DFT results

## TaMo3 (#225)
WC results
volume: 15.9 Å³/atom

## Tl2AgTaS4 (#14)
r2SCAN+rVV10 results
electron density of states mass: 2.8 m_e
effective density of conduction states at 300 K: 1.2e+20 per cm³
distance to the next conduction band: 0.06 eV
hole mass: 0.98 m_e
hole density of states mass: 2.2 m_e
effective density of valence states at 300 K: 7.9e+19 per cm³

## melt-quenched amorphous Si0.742N0.258:H (7 at.% H, 2.191 g/cm3)
r2SCAN meta-GGA results
remark: a learned potential made the glass
static dielectric constant: 11.408

## wurtsalt ZnZrN2 (#156)
r2SCAN meta-GGA results
elastic constant (C11): 365 GPa
elastic constant (C12): 137 GPa
elastic constant (C13): 94.5 GPa
elastic constant (C33): 362 GPa
elastic constant (C44): 55.2 GPa
elastic constant (C14): 6.2 GPa

## K2LiGeCl5 (#36)
r2SCAN+rVV10 results
distance to the next valence band: 0.13 eV

## LaSbS2Br2 (#14), S_Br center, Wyckoff site 4e at 0.42, 0.12, 0.37, growth conditions giving the lowest defect formation energy
r2SCAN+rVV10 with HSE06 band edges results
formation energy with Fermi level at valence band top (charge +1): -0.12 eV
formation energy with Fermi level at valence band top (charge -1): 2.03 eV

## (11-20) Hg2Zn3Se3Te2 surface (#160), d_slab = 8.5 Å
HSE06 hybrid DFT results
theoretical smallest direct gap: 1.879 eV

## MgCd2Te3 (#9), Pm_Cd center, lattice site 4a (0.0 0.25 0.5), growth environment most favourable for its incorporation
r2SCAN+rVV10 with HSE06 band edges results
formation energy with Fermi level at valence band top (charge +1): 0.10 eV
formation energy with Fermi level at valence band top (charge 0): 2.23 eV
formation energy with Fermi level at valence band top (charge -1): 4.41 eV

## FeNi5Al2 (I4/mmm)
EAM (force field) results
elastic constant C44: 61.78 GPa
Poisson's ratio (Hill average): 0.329
longitudinal speed of sound in a polycrystal: 4.602 km/s
transverse speed of sound in a polycrystal: 2.325 km/s
elastic Debye temperature: 336.5 K

## Ti6AuSb2 (P-62m), 121Sb Mössbauer spectrum
r2SCAN meta-GGA results
isomer shift against InSb (Sb): 2.18 mm/s
quadrupole coupling (Sb): -3.08 mm/s
field gradient Vzz (Sb): 7.03 ×10²¹ V/m²
field gradient's asymmetry (Sb): 0.00

## Zn2TiO4 (P4322), at 300 K
r2SCAN meta-GGA results
lattice thermal conductivity: 5.2 W/(m K)
isotopically pure lattice thermal conductivity: 5.3 W/(m K)
lattice thermal conductivity in 100 nm grains: 3.0 W/(m K)
lattice thermal diffusivity: 1.7 mm²/s
isochoric heat capacity: 3.01 MJ/(m³ K)
heat capacity weighted anharmonic linewidth percent of frequency: 4.5

## rutile hafnium(IV) oxide (#136), Co_Hf center
r2SCAN with HSE06 band edges results
remark: further charges may be stable
unpaired electrons (charge +2): 3
unpaired electrons (charge 0): 1
unpaired electrons (charge -1): 4
unpaired electrons (charge -2): 3
unpaired electrons (charge -3): 2

## B-ditantalum pentoxide, V_O center, at (0.11, 0.45, 0.97), Wyckoff 8f
r2SCAN with HSE06 band edges results
remark: further charges may be stable
transition level above valence band (+2/+1): 3.84 eV
transition level below conduction band (+2/+1): 0.86 eV

## Y6SbTe3S2 (#12)
r2SCAN+rVV10 results
interband ε2 (0.5 eV): 32
interband ε2 (0.75 eV): 20
interband ε2 (1 eV): 13
interband ε2 (1.25 eV): 9.7
interband ε2 (1.5 eV): 16
interband ε2 (2 eV): 6.7

## Ga2GeBr6Cl2 (#147)
r2SCAN+rVV10 results
volume: 32.3 Å³/atom

## TiMnSi4 (#22)
r2SCAN meta-GGA results
density: 4.64 g/cm³
energy above competing phases: 101 meV/atom
cohesive energy: 4.72 eV/atom
states at Fermi level: 0.21 per eV per atom

## Ca4Bi2O(001) on a cubic GaN(110) substrate
r2SCAN+rVV10 with HSE06 band edges results
valence offset (film less substrate): 2.69 eV
conduction offset (film less substrate): 0.607 eV

## BaCa7Mg5 (#44)
r2SCAN meta-GGA results
plasma frequency: 2.63 eV
rms Fermi velocity: 3.08 ×10⁵ m/s
resistivity times mean free path: 24.5 ×10⁻¹⁶ Ω m²
lowest plasma frequency: 2.16 eV
highest plasma frequency: 3.18 eV
resistivity times mean free path along best axis: 18.2 ×10⁻¹⁶ Ω m²

## GeSe2 (P21/c)
r2SCAN+rVV10 results
layer spacing in the crystal: 5.92 Å
shortest contact between layers: 3.55 Å

## MgMnRhPt (F-43m)
GGA-PBEsol results
volume: 14.2 Å³/atom

## Mn5Pd (Pmmm)
SevenNet-l3i5 (machine-learned potential) results
remark: without LO-TO splitting
highest zone-center phonon frequency: 333 cm-1

## ZrMn2Si2 (#139)
r2SCAN + SOC results
spin magnetisation: 0.71 T

## Cu13Ge2 (#2)
r2SCAN meta-GGA results
elastic constant (C44): 35.9 GPa
elastic constant (C55): 55.8 GPa
elastic constant (C66): 43.8 GPa
elastic constant (C14): -0.3 GPa
elastic constant (C15): -0.5 GPa
elastic constant (C16): -26.5 GPa

## MgRu2Ge2 (#127)
r2SCAN meta-GGA results
interband ε2 (0.5 eV): 38
interband ε2 (0.75 eV): 27
interband ε2 (1 eV): 26
interband ε2 (1.25 eV): 26
interband ε2 (1.5 eV): 18
interband ε2 (2 eV): 13